Simulation summary

At the r2SCAN+rVV10 level, Sr substituting for Ba (6-fold site) in Ba3MoO6 (C2/m) (1 in 12) shows a substitution energy of -0.8 eV.

According to r2SCAN meta-GGA, Zr₃Pt₁₂Al (P4/mmm) has a unscreened plasma energy of free electrons of 2.59 eV, a least unscreened plasma energy over polarisations of 2.40 eV, a lowest plasmon of 13.05 eV, a sunlight absorbed by an opaque piece of 43 %, a daylight through a 10 nm film of 13 % and a width of hyperbolic range of 0.00 eV.

At the r2SCAN with HSE06 band edges level, interstitial La in La3GaO6 (Cmc21) (in the growth that favours it most) shows a formation energy with Fermi level at valence band top (charge -3) of 18.86 eV.

At the r2SCAN meta-GGA level, V₉Ga₂Sn (Pmmm) shows a formation energy of -0.2 eV/atom.

At the r2SCAN meta-GGA level, ScNi2Cu4 (I4/mmm) shows a mean Bader basin volume (Sc) of 10.5 Å³, a mean Bader basin volume (Ni) of 12.2 Å³ and a mean Bader basin volume (Cu) of 13.2 Å³.

According to r2SCAN meta-GGA, ScRhO₃ (R3c) has a magnetic moment of 0.0 μB/atom.

At the r2SCAN+U level, TmFeO₃ (thulium orthoferrite) (Pnma) shows an electrons per atom (filled shells, Tm 5d) of 1.2, a band centre from the valence band top (filled shells, Tm 5d) of -3.19 eV, an electrons per atom (filled shells, Fe 3d) of 5.7, a band centre from the valence band top (filled shells, Fe 3d) of -5.43 eV, an electrons per atom (filled shells, O 2p) of 5.1 and a band centre from the valence band top (filled shells, O 2p) of -2.54 eV.

According to r2SCAN meta-GGA, LiGeTaO5 (P21/c) (at 600 K) has a lattice thermal conductivity (a) of 3.8 W/(m K), a lattice thermal conductivity (b) of 2.3 W/(m K) and a lattice thermal conductivity (c) of 3.6 W/(m K).